Computed values

ordered Mg₀.₅Cd₀.₅Te₀.₅Se₀.₅ [R3m, rhombohedral] by r2SCAN+rVV10 → nearest neighbours (Mg–Se) 2.63 Å, nearest neighbours (Cd–Se) 2.65 Å, nearest neighbours (Cd–Te) 2.78 Å
YOBr [R3̄m, rhombohedral] by r2SCAN+rVV10 → nearest neighbours (Y–O) 2.27 Å, nearest neighbours (Y–Br) 2.92 Å
Pd₁₂PtZn₃ [P4/mmm, tetragonal] by r2SCAN → nearest neighbours (Pd–Pd) 2.73 Å, nearest neighbours (Pd–Zn) 2.73 Å, nearest neighbours (Pd–Pt) 2.74 Å
CsZn₂InCl₈ [R3̄, rhombohedral] by r2SCAN+rVV10 → nearest neighbours (Zn–Cl) 2.19 Å, nearest neighbours (In–Cl) 2.53 Å, nearest neighbours (Cs–Cl) 3.63 Å
CaLaCo₄P₄ [P4/mmm, tetragonal] by r2SCAN → nearest neighbours (Co–P) 2.21 Å, nearest neighbours (Ca–P) 3.00 Å, nearest neighbours (La–P) 3.16 Å
CeInTe₂ [R3̄m, rhombohedral] by r2SCAN+rVV10 → nearest neighbours (Ce–Te) 3.20 Å, nearest neighbours (In–Te) 3.41 Å
C₁₄H₁₃N₃O₄S₂ [P1̄, triclinic] by r2SCAN+rVV10 → nearest neighbours (H–O) 1.00 Å, nearest neighbours (H–N) 1.02 Å, nearest neighbours (C–H) 1.08 Å, nearest neighbours (C–O) 1.26 Å, nearest neighbours (C–N) 1.30 Å, nearest neighbours (C–C) 1.36 Å
Rb₂PaSb₂S₆ [C2/m, monoclinic] by r2SCAN+rVV10 → nearest neighbours (Pa–S) 2.73 Å, nearest neighbours (Sb–S) 2.74 Å, nearest neighbours (Rb–S) 3.32 Å
Ag₃(AsF₆)Br₂ [C2/m, monoclinic] by r2SCAN → nearest neighbours (As–F) 1.74 Å, nearest neighbours (Ag–Br) 2.59 Å
TlCu2SeS2 [Cc] by r2SCAN → nearest neighbours (Cu–S) 2.26 Å, nearest neighbours (Cu–Se) 2.39 Å, nearest neighbours (Tl–S) 2.58 Å
Au₆In₂Sb [P3̄m1, trigonal] by r2SCAN → nearest neighbours (Au–Au) 2.85 Å, nearest neighbours (Au–Sb) 2.85 Å, nearest neighbours (Au–In) 2.86 Å
Li₃ErSc₂Se₆ [C2/m, monoclinic] by r2SCAN → nearest neighbours (Sc–Se) 2.72 Å, nearest neighbours (Li–Se) 2.74 Å, nearest neighbours (Er–Se) 2.80 Å
C₁₇H₁₃ClFNO₃ [P1̄, triclinic] by r2SCAN+rVV10 → nearest neighbours (C–H) 1.07 Å, nearest neighbours (C–C) 1.20 Å, nearest neighbours (C–O) 1.21 Å, nearest neighbours (C–F) 1.35 Å, nearest neighbours (C–N) 1.41 Å, nearest neighbours (C–Cl) 1.73 Å
Sr₃Sb₂ [Pnma, orthorhombic] by r2SCAN+rVV10 → nearest neighbours (Sr–Sb) 3.25 Å
K₃VTe₄ [I4̄3m, cubic] by r2SCAN+rVV10 → nearest neighbours (V–Te) 2.51 Å, nearest neighbours (K–Te) 3.42 Å
AgNi₂F₆ [P4₂/mnm, tetragonal] by r2SCAN+U → nearest neighbours (Ni–F) 1.97 Å, nearest neighbours (Ag–F) 2.10 Å